First-principles data

W$_6$TiTa [P4/mmm, #123] by PBEsol+DMFT => Sommerfeld coefficient γ 9.720 mJ/(mol K²)